Computed values

Task: estimate the r2SCAN result for orthorhombic thallium uranate (Tl2UO4) (Pbam).
Answer: conventional cell volume 261.1 Å³ and number of formula units Z 2

Task: estimate the SevenNet-0 (machine-learned potential) result for monoclinic MgYPd4Pb2 (C2/m).
Answer: unit-cell volume (16 atoms) 314.0 Å³

Q: What does r2SCAN give for triclinic BaLaMgWO5N (P1)?
A: The unit cell volume is 131.2 Å³, the number of atoms in the cell is 10 and the volume per atom is 13.12 Å³.

Q: What does r2SCAN give for MgBeGe2As4 (I-4)?
A: The cell volume V (Z = 2) is 354.9 Å³.

Q: What does r2SCAN+rVV10 give for trigonal BeSb2 (P-3m1)?
A: The unit cell volume is 154.5 Å³, the number of formula units Z is 2 and the volume per atom is 25.75 Å³.

Task: estimate the r2SCAN result for pyrochlore sodium tantalate.
Answer: cell volume V 1126 Å³ and number of formula units Z 16

Q: What does r2SCAN give for RhP2 (Pnnm)?
A: The volume of the conventional unit cell (6 atoms) is 91.50 Å³ and the volume per atom is 15.25 Å³.

Task: estimate the r2SCAN result for monoclinic HgCd2TeSe2 (Cm).
Answer: conventional cell volume 373.8 Å³ and number of formula units Z 2

Task: estimate the r2SCAN result for orthorhombic Lu2SiO4(CN2) (Pnma).
Answer: unit-cell volume 557.6 Å³ and number of formula units Z 4

Q: What does PBEsol give for monoclinic Ba2Sr2Mg2P3Cl3 (Cm)?
A: The unit cell volume (24 atoms) is 708.7 Å³ and the volume per atom is 29.53 Å³.

Q: What does PET-OMat-S (machine-learned potential) give for rhombohedral ordered Ga0.5Al0.5N (R-3m)?
A: The unit cell volume (hexagonal axes, 12 atoms) is 108.9 Å³ and the volume per atom is 9.073 Å³.

Q: What does HSE06 give for orthorhombic Hf4PdAg (Cmmm)?
A: The cell volume is 241.4 Å³ and the number of atoms in the cell is 12.